DFT results

crystal & symmetry & system & theory & lowest optical phonon frequency at Γ (imaginary shown as negative) [cm^-1] \\
\hline
KLi₂F₃ & Immm & -0.8% equibiaxial strain in (010) & r2SCAN meta-GGA & 136.7 \\